First-principles data

| Formula | Space group | System | Method | Remark | Result | lab value |
|---|---|---|---|---|---|---|
| AlInMgTe4 | I-4, tetragonal | Hf_In center, sublattice concentration 1/5 | LAK | - | total spin magnetic moment of the cell 1 Bohr magnetons; maximum local spin moment 0.597 Bohr magnetons | - |
| MgBi4O8 | P-1, triclinic | (001) slab, a half layer of Bi termination above Bi and O | DFT-r2SCAN | - | direction-averaged surface stress (tensile positive) 0.5 N/m | - |
| InAgSTe | R3m, rhombohedral | - | DFT-PBEsol | - | heat of formation -0.2 eV atom⁻¹ | - |
| barium triselenide (BaSe3) | P-42_1m, tetragonal | V_Se center, 4e site at (0.19, 0.69, 0.48), most favorable growth conditions for the defect | r2SCAN+rVV10 with HSE06 band edges | further charges may be stable | E_f(q = 0, EF = E_VBM) 0.82 eV | - |
| CuFeSe2 | P-42m | - | DFT-r2SCAN | - | modulus of elasticity in shear 21.1 GPa; elastic modulus 53.9 GPa; Poisson ratio 0.28; mass per unit volume 5.53 g/cc; K 39.9 GPa; universal elastic anisotropy index 0.10 | CuFeSe2 (eskebornite, Pm-3m): density = 5.35 g/cm³ (directly measured) |
| In3Cd3P3SeS2 | Cm, monoclinic | - | DFT-PBEsol | - | electron effective mass m* 0.06 m₀ | - |
| La2Fe5Si4 | Fmmm | - | DFT-HSE06 | - | calculated energy gap 0.0 eV | - |
| CrScSr3O6 | R-3c, rhombohedral | - | r2SCAN+U | - | maximum local moment m_max 2.39 Bohr magnetons; μ0M 0.00 T; energy change from FM to the most stable non-FM ordering -7 meV per magnetic atom | - |